Compound	Symmetry	Case	Method	Remark	Result
ZnRh₃W₂(100)	P4/mmm	terminated by a half layer of Rh, with W₂Zn beneath	r²SCAN	-	γ_surf 2.79 J/m²
Na2Au2Zn	Immm	-	r²SCAN	-	zz component of the Na electric-field-gradient tensor in its principal axis system -0.73 ×10²¹ V/m²; asymmetry parameter η of the Na EFG tensor 0.88; magnitude of C_Q(Na) 1.85 MHz; highest Na NQR frequency 1.04 MHz; zz component of the Zn electric-field-gradient tensor in its principal axis system -8.22 ×10²¹ V/m²; asymmetry parameter η of the Zn EFG tensor 0.96
Ti₂ZnSrN₄	P2₁3	-	r²SCAN	-	ΔE_f -1.25 eV atom⁻¹
Fe₂SiGe	P2₁	-	r²SCAN	-	computed bandgap 0.00 eV
Mg₂SeS	P3m1	-	r²SCAN	-	Mg root mean square displacement (1D RMSD) at 298 K 0.117 Å; Se root mean square displacement (1D RMSD) at 298 K 0.111 Å; S root mean square displacement (1D RMSD) at 298 K 0.107 Å
GaY₆Se₅	C2/m	-	r²SCAN	-	shear modulus G 46.5 GPa; Young modulus 116 GPa; Poisson's ratio 0.24; ρ 5.65 g/cm^3; incompressibility K 75.4 GPa; universal elastic anisotropy index 0.98
AuPdZn₂O₄(20-1)	P2/m	-	r²SCAN	-	γ_surf 1.01 J/m²
ZnSc2GeO6	R3	-	r²SCAN	-	m_e* 0.54 m_e
Ag6NbF12	R-3	-	r²SCAN	-	silver site moment 0.11 μ_B
Ru₄YP₂	P4₂/mnm	-	r²SCAN	-	ε_2 at 3 eV excluding the intraband (Drude) term 18; ε_2 at 5 eV excluding the intraband (Drude) term 8.1
CrO(PO4)	Pnma	-	r²SCAN+U	-	C44 28.9 GPa; C55 34.4 GPa; C66 33.9 GPa
RuI₃Cl	Cmcm	-	r²SCAN+rVV10	-	shortest Ru–Cl bond length 2.35 Å; shortest Ru–I bond length 2.58 Å
PtPd₂Sr₂	C2/c	-	r²SCAN	-	reflectivity at 450 nm 46 %; reflectivity at 550 nm 45 %; reflectivity at 633 nm 47 %; reflectivity at 650 nm 46 %
MnGeO₂Br	P2₁/m	-	r²SCAN+U+rVV10	-	hull distance 283 meV/atom; ρ 4.79 g/cm^3
AuCuRuV	Pmmm	-	PBEsol	-	bulk modulus K 220 GPa
RbLuO₂(0001)/CuInSe₂(101) interface	-	-	r²SCAN+rVV10 with HSE06 band edges	-	valence band offset of RbLuO₂ with respect to CuInSe₂ 0.0646 eV; conduction band offset of RbLuO₂ with respect to CuInSe₂ 4.49 eV
Ba₅Sb₃Br	P6₃/mcm	partner: Mg(0001)	r²SCAN+rVV10	-	r2SCAN+rVV10 work of adhesion W_ad with Mg(0001) 0.63 J/m²; r2SCAN+rVV10 wetting ratio with Mg(0001) 0.45; interface energy with Mg(0001) (r2SCAN+rVV10) 0.69 J/m²
Ru₂CuO₆	P321	-	r²SCAN	-	ΔE_f -0.98 eV atom⁻¹
AgBa₅	P4/mmm	-	r²SCAN	-	shortest Ba–Ag bond length 3.57 Å; nearest-neighbour spacing d(Ba–Ba) 3.85 Å
Ag₂SrGeS₄(010)	I222	-	r²SCAN	-	surface ionization potential 5.54 eV
YbAl2S4	Cccm	-	r²SCAN with spin–orbit coupling	-	magnitude of the valence-band spin splitting 0.00 meV; valence-band spin-splitting constant 0.00 eV Å; conduction-band spin splitting Δ_c 0.00 meV; spin-splitting coefficient α_CB 0.00 eV Å
HgCdBe₂Te₄	I-4	-	HSE06	-	lowest Γ-point phonon frequency excluding acoustic modes (imaginary reported as negative) 43.11 cm⁻¹
HfSrS₃	Pmc2₁	-	r²SCAN	-	magnitude of C_Q(Hf) 642 MHz; highest Hf NQR frequency 138 MHz
Fe₄MgP₂(010)	Pnnm	-	r²SCAN	-	electron work function 3.47 eV
Y₈La	Fmm2	-	r²SCAN	-	Curie point T_c 592 K; T_MF 783 K; paramagnetic Curie temperature θ_p 783 K; total magnon bandwidth W_mag 1230 meV
PtNiCoFe	Pmmm	-	r²SCAN	-	highest Ni NQR frequency 0.341 MHz
Cu2CdSnTe3Se	Cm	-	r²SCAN	-	lattice thermal conductivity along the a axis at 300 K from the Boltzmann transport equation with r2SCAN 4.55 W/(m·K); BTE-calculated b-direction phonon thermal conductivity κ_ph at 300 K in r2SCAN 4.30 W/(m·K); lattice thermal conductivity along the c axis at 300 K (BTE, r2SCAN) 4.03 W/(m·K); Λ_50 at 300 K (phonon BTE, r2SCAN) 106.8 nm; average LTC at 300 K excluding isotope scattering, from r2SCAN Boltzmann transport calculations 4.25 W/(m·K); four-phonon (4ph) share of scattering among the phonons responsible for heat transport at 300 K from the Peierls–Boltzmann equation in r2SCAN 15.2 %
CuRu₇	Cmm2	-	PBEsol	-	bulk modulus K 318 GPa
Ni8Ir15Au4	C2/m	-	r²SCAN	the magnetic order is undecided	magnetization M 0.23 μB/atom
SnGaBa₂As	P2₁/m	mobile holes (h⁺)	r²SCAN with spin–orbit coupling	The undoped crystal's own electrons and holes change the coefficient by 10 μV/K or more up to 10¹⁹ per cm³ at 300 K, up to 10²⁰ at 600 K and up to 10²⁰ at 900 K, and the second set's often at heavier doping and lower temperature too. Those values hang on the gap, and on giving electrons and holes the same relaxation time. r2SCAN usually makes a gap too narrow. HSE06 gives these bands a gap of 0.22 eV	maximum power factor per unit relaxation time (PF/τ) for Seebeck magnitudes ≥ 100 μV/K at 300 K 4.1 ×10¹⁰ W/(m K² s)
monazite NdPO₄	-	-	BEEF-vdW	4f levels left out	computed minimum direct energy gap 5.79 eV
AlGa₂N₃	Imm2	-	r²SCAN	-	lattice thermal conductivity along the a axis at 300 K from the Boltzmann transport equation with r2SCAN 149.62 W/(m·K); BTE-calculated b-direction phonon thermal conductivity κ_ph at 300 K in r2SCAN 113.78 W/(m·K); lattice thermal conductivity along the c axis at 300 K (BTE, r2SCAN) 116.80 W/(m·K); Λ_50 at 300 K (phonon BTE, r2SCAN) 376.0 nm; average LTC at 300 K excluding isotope scattering, from r2SCAN Boltzmann transport calculations 136.72 W/(m·K); four-phonon (4ph) share of scattering among the phonons responsible for heat transport at 300 K from the Peierls–Boltzmann equation in r2SCAN 2.0 %